Mg2Pd3Al2 [R-3m] was studied in r2SCAN, where its energy above hull equals 56 meV/atom, its cohesive energy equals 4.00 eV/atom, its states at Fermi level equals 0.27 per eV per atom, its unenhanced Sommerfeld coefficient equals 4.48 mJ/(mol K²) and its density equals 6.13 g/cm³.